DFT results

Compound  Space group  Theory  C 2p orbital occupancy per atom  Occupied C 2p band centre relative to E_F [eV]
zirconium niobium mercury carbide (ZrNbHgC)  P-3m1, No. 164  r2SCAN  3.2  -3.79